We ran r2SCAN meta-GGA on the barium strontium lead oxide Ba2SrPbO (P4/mmm, No. 123) and found that its cell volume V is 159.5 Å³ and its number of atoms in the cell is 5.
We ran r2SCAN meta-GGA on the potassium copper sulfide K3CuS2 (I4_1/amd, No. 141) and found that its cell volume V (48 atoms) is 1373 Å³.
We ran DFT (PBE) on the Y-Fe-Ga compound Y2FeGa6 (Fm-3m, No. 225) and found that its cell volume V is 660.2 Å³ and its number of atoms in the cell is 36.
We ran r2SCAN+U+rVV10 on the potassium sodium vanadium bromide K3NaVBr6 (R-3m, No. 166) and found that its cell volume V (hexagonal axes, Z = 3) is 1079 Å³.
When Y6Bi5Sb (C2/m) is calculated with r2SCAN+rVV10, the cell volume V (24 atoms) is 741.1 Å³.
When the V-Cu-Zn compound VCuZn3 (C2/m, No. 12) is calculated with r2SCAN meta-GGA, the cell volume V (Z = 4) is 269.0 Å³.
We ran HSE06 hybrid DFT on HfNb3P4 (Pm-3m) and found that its cell volume V is 130.8 Å³ and its number of formula units Z is 1.
When AgI (P63mc) is calculated with optB86b-vdW, the cell volume V (Z = 4) is 253.8 Å³ and the volume per atom is 31.72 Å³.
When the barium calcium zirconium oxide Ba4CaZr5O15 (P4/m, No. 83) is calculated with r2SCAN meta-GGA, the cell volume V is 366.8 Å³ and the number of formula units Z is 1.
When the chromium gallium carbide Cr5Ga2C3 (R-3m, No. 166) is calculated with DFT (PBEsol), the cell volume V (hexagonal axes) is 308.5 Å³ and the number of formula units Z is 3.
We ran PET-OMAD-S+D3(BJ) (machine-learned potential) on C16H10HgN4S4 (C2, No. 5) and found that its cell volume V (70 atoms) is 808.4 Å³.
We ran GFN1-xTB (tight binding) on ordered InP0.25As0.5Sb0.25 (P-42m, No. 111) and found that its cell volume V (8 atoms) is 233.2 Å³.
We ran r2SCAN meta-GGA on the Ti-Nb-Al compound TiNbAl (Pnma, No. 62) and found that its cell volume V (12 atoms) is 202.9 Å³.
When CoAl2O4 spinel is calculated with r2SCAN+U, the cell volume V is 533.1 Å³, the number of formula units Z is 8 and the volume per atom is 9.520 Å³.
When ordered Al0.5In0.5Zr2C (P-6m2, No. 187) is calculated with r2SCAN+rVV10, the cell volume V (8 atoms) is 142.3 Å³.
When TiNb2CN2 (P-6m2, No. 187) is calculated with DFT (PBEsol), the cell volume V (6 atoms) is 63.02 Å³.
When La3Ag4In4 (Immm) is calculated with r2SCAN meta-GGA, the cell volume V (22 atoms) is 562.3 Å³.
When the rubidium scandium indium oxide Rb2ScInO4 (I-4, No. 82) is calculated with r2SCAN meta-GGA, the cell volume V is 308.5 Å³, the number of formula units Z is 2 and the volume per atom is 19.28 Å³.
When the thallium manganese plutonium sulfide TlMnPuS3 (P2_1/m, No. 11) is calculated with r2SCAN+rVV10, the cell volume V is 316.4 Å³, the number of atoms in the cell is 12 and the volume per atom is 26.37 Å³.
When the iron telluride FeTe5 (Cmmm, No. 65) is calculated with SevenNet-0 (machine-learned potential) (remark: doubtful: it relaxed to a cell whose proportions differ from the given one's by over 8%), the cell volume V is 352.2 Å³ and the number of atoms in the cell is 12.
We ran PBEsol+D3(BJ) on Sr6N2BiP (Fm-3m, No. 225) and found that its cell volume V (Z = 4) is 1020 Å³.
When Pd2In (R3m) is calculated with r2SCAN meta-GGA, the cell volume V (hexagonal axes, Z = 3) is 154.4 Å³.
When ThOHBr (R-3m, No. 166) is calculated with rVV10, the cell volume V (hexagonal axes) is 439.4 Å³, the number of atoms in the cell is 24 and the volume per atom is 18.31 Å³.
When ordered AlAs0.5Sb0.5 (R3m, No. 160) is calculated with DFT (PBE), the cell volume V (hexagonal axes, 24 atoms) is 641.9 Å³.
When the Ta-Cu compound TaCu3 (Fm-3m, No. 225) is calculated with r2SCAN meta-GGA, the cell volume V is 208.2 Å³ and the number of atoms in the cell is 16.
We ran DFT (PBE) on the iron cobalt nickel silicide FeCoNi2Si8 (P4mm, No. 99) and found that its cell volume V is 156.6 Å³, its number of atoms in the cell is 12 and its volume per atom is 13.05 Å³.
When the titanium oxide TiO2 (P6_3/mmc, No. 194) is calculated with SevenNet-0+D3(BJ) (machine-learned potential), the cell volume V (12 atoms) is 294.7 Å³.
We ran r2SCAN+rVV10 on PbSnP4N8 (R3m) and found that its cell volume V (hexagonal axes) is 1744 Å³ and its number of formula units Z is 9.
When the yttrium bismuth oxide YBiO3 (R-3, No. 148) is calculated with HSE06 hybrid DFT, the cell volume V (hexagonal axes, 30 atoms) is 567.3 Å³ and the volume per atom is 18.91 Å³.
When PbSi2CGe2 (P3m1, No. 156) is calculated with DFT (PBEsol) (remark: doubtful: the cells may differ in a second way, such as a distortion that only some of them made, so their differences needn't come from the stated change), the cell volume V (6 atoms) is 108.9 Å³.
When the actinium copper technetium oxide Ac2CuTcO6 (P-1, No. 2) is calculated with r2SCAN meta-GGA, the cell volume V (Z = 2) is 264.4 Å³.
When the Sc-Ti-Rh compound Sc3TiRh2 (P4mm, No. 99) is calculated with DFT (PBEsol), the cell volume V is 107.1 Å³ and the number of formula units Z is 1.